DFT results

Calculations on orthorhombic AgSrTe₃Y in No. 63 (same cell size and shape as BaYAgTe₃) with r2SCAN meta-GGA yield a lowest optical phonon at the zone centre (negative if imaginary) of 32.44 cm⁻¹, a mean electronic relative permittivity of 7.595 and a long-wavelength refractive index (mean over directions) of 2.756. Calculations on tetragonal H₂Hf₂Pt in No. 139 with SevenNet-0 (machine-learned potential) yield a lowest optical phonon at the zone centre (negative if imaginary) of -146.3 cm⁻¹. Calculations on CuPt2Zn in I-4m2 with GGA-PBEsol yield a lowest optical phonon at the zone centre (negative if imaginary) of 107.5 cm⁻¹, a resistivity from phonons at 300 K (in the basal plane) of 14.82 μΩ cm, a resistivity from phonons at 300 K (along c) of 13.05 μΩ cm, an electron-phonon coupling constant λ of 0.304 and an electrons' mean free path at 300 K of 7.898 nm. With GGA-PBEsol, we obtain for hexagonal GeIr₃Pd₃Si₂ in No. 174 a lowest optical phonon at the zone centre (negative if imaginary) of 56.03 cm⁻¹. With GFN1-xTB (tight binding), we obtain for cubic AlRu₇ in No. 225 a lowest optical phonon at the zone centre (negative if imaginary) of 41.31 cm⁻¹. Calculations on orthorhombic NbO₄Sc in No. 36 with GGA-PBEsol yield a lowest optical phonon at the zone centre (negative if imaginary) of 15.97 cm⁻¹. Calculations on orthorhombic I₅InNa₄ in No. 71 (same cell size and shape as Na₄AgI₅) with HSE06 hybrid DFT yield a lowest optical phonon at the zone centre (negative if imaginary) of 24.69 cm⁻¹. Calculations on Sr3AlO in Pm-3m with HSE06 hybrid DFT yield a lowest optical phonon at the zone centre (negative if imaginary) of 85.63 cm⁻¹. Calculations on HfNiGa in I4mm with r2SCAN meta-GGA yield a lowest optical phonon at the zone centre (negative if imaginary) of 123.9 cm⁻¹, a resistivity from phonons at 300 K (in the basal plane) of 52.57 μΩ cm, a resistivity from phonons at 300 K (along c) of 53.54 μΩ cm, an electron-phonon coupling constant λ of 1.101 and an electrons' mean free path at 300 K of 2.224 nm. Calculations on tetragonal AgScY₂ in No. 123 with SevenNet-0 (machine-learned potential) yield a lowest optical phonon at the zone centre (negative if imaginary) of 71.05 cm⁻¹. Calculations on K2NiF4-type Ca₂O₄Si (+2.4% [110] uniaxial strain, lateral dimensions fixed) with GGA-PBEsol yield a lowest optical phonon at the zone centre (negative if imaginary) of 170.0 cm⁻¹, a mean electronic relative permittivity of 3.800 and a long-wavelength refractive index (mean over directions) of 1.949. Experimentally, unstrained Ca2O4Si (larnite) has a refractive index of 1.715 (at 589 nm, single tabulated value). With r2SCAN meta-GGA, we obtain for hexagonal CuGeHf in No. 186 (same cell size and shape as HfCuSn) a lowest optical phonon at the zone centre (negative if imaginary) of 79.43 cm⁻¹. With GGA-PBEsol, we obtain for tetragonal Ag₂YZn₂ in No. 139 (-1.2% isotropic strain within the (110) plane) a lowest optical phonon at the zone centre (negative if imaginary) of 100.9 cm⁻¹. With GGA-PBEsol, we obtain for Ta2ZrVN4 in P4mm (remark: not the ground state; doubtful) a lowest optical phonon at the zone centre (negative if imaginary) of 54.10 cm⁻¹. With GGA-PBEsol, we obtain for Zn3Al2S5Se in R3 (-1.5% biaxial strain in the (0001) plane, other dimensions held) a lowest optical phonon at the zone centre (negative if imaginary) of 74.02 cm⁻¹, a mean electronic relative permittivity of 5.852, a long-wavelength refractive index (mean over directions) of 2.419 and a birefringence (extraordinary less ordinary index) of 0.041. With GGA-PBEsol, we obtain for orthorhombic Ir₅Ru in No. 65 a lowest optical phonon at the zone centre (negative if imaginary) of 130.1 cm⁻¹. With r2SCAN meta-GGA, we obtain for orthorhombic ordered Al₀.₂₅In₀.₂₅Ga₀.₅As₀.₇₅Sb₀.₂₅ in No. 38 (under biaxial strain of +4.5% in the (001) plane, other dimensions fixed) a lowest optical phonon at the zone centre (negative if imaginary) of 45.00 cm⁻¹. With GGA-PBEsol, we obtain for orthorhombic Mg₄Se₅Sn in No. 71 a lowest optical phonon at the zone centre (negative if imaginary) of 63.64 cm⁻¹. Calculations on orthorhombic FeNbTi in No. 74 with r2SCAN meta-GGA (remark: doubtful) yield a lowest optical phonon at the zone centre (negative if imaginary) of 83.40 cm⁻¹. With rVV10, we obtain for monoclinic ordered HgBr₁.₅I₀.₅ in No. 8 (under 1 GPa) a lowest optical phonon at the zone centre (negative if imaginary) of 17.73 cm⁻¹. With PET-OMAD-S (machine-learned potential), we obtain for tetragonal ordered Si₀.₁Ge₀.₉ in No. 119 (-0.8% [110] uniaxial strain) a lowest optical phonon at the zone centre (negative if imaginary) of 59.83 cm⁻¹. With SevenNet-l3i5 (machine-learned potential), we obtain for tetragonal CHf₂O in No. 141 a lowest optical phonon at the zone centre (negative if imaginary) of 102.3 cm⁻¹. With DFT-LDA, we obtain for hexagonal AsBrTe in No. 186 (same cell size and shape as TeAsCl) a lowest optical phonon at the zone centre (negative if imaginary) of 37.27 cm⁻¹. With SevenNet-0 (machine-learned potential), we obtain for rhombohedral ordered Ga₀.₅Al₀.₅P₀.₂₅As₀.₇₅ in No. 160 (same cell size and shape as In₂Al₂PAs₃) a lowest optical phonon at the zone centre (negative if imaginary) of 56.34 cm⁻¹. Calculations on rhombohedral ordered In₀.₂Ga₀.₈As₀.₂P₀.₈ in No. 160 with r2SCAN meta-GGA yield a lowest optical phonon at the zone centre (negative if imaginary) of 48.89 cm⁻¹, a mean lattice thermal conductivity at 300 K of 32.29 W/(m K), a lattice thermal conductivity across the c axis at 300 K of 37.52 W/(m K) and a mean lattice thermal conductivity at 300 K with a single isotope of each element of 33.32 W/(m K). With GGA-PBEsol, we obtain for tetragonal ordered Ge₀.₅Si₀.₅C in No. 115 (under 8 GPa) a lowest optical phonon at the zone centre (negative if imaginary) of 283.6 cm⁻¹, a mean electronic relative permittivity of 7.430, a mean lattice thermal conductivity at 300 K of 257.0 W/(m K), a lattice thermal conductivity across the c axis at 300 K of 280.3 W/(m K), a lattice thermal conductivity along the c axis at 300 K of 210.4 W/(m K) and a mean lattice thermal conductivity at 300 K with a single isotope of each element of 422.0 W/(m K). With SOGGA, we obtain for monoclinic BrCsF₂Sn in No. 8 a lowest optical phonon at the zone centre (negative if imaginary) of 46.37 cm⁻¹. With MACE-MPA-0+D3(BJ) (machine-learned potential), we obtain for sanmartinite (O₄WZn) (-1% [010] uniaxial strain) a lowest optical phonon at the zone centre (negative if imaginary) of 99.19 cm⁻¹. With GGA-PBEsol, we obtain for TiHf4AlC2 in P-6m2 a lowest optical phonon at the zone centre (negative if imaginary) of 48.95 cm⁻¹. Calculations on tetragonal Ag₂CuIn in No. 139 with HISS yield a lowest optical phonon at the zone centre (negative if imaginary) of 82.75 cm⁻¹. Calculations on Sr2PdPtGe6 in Amm2 with r2SCAN meta-GGA yield a lowest optical phonon at the zone centre (negative if imaginary) of 81.08 cm⁻¹. With PET-OMat-S (machine-learned potential), we obtain for MgZrIrIn in F-43m a lowest optical phonon at the zone centre (negative if imaginary) of 125.5 cm⁻¹.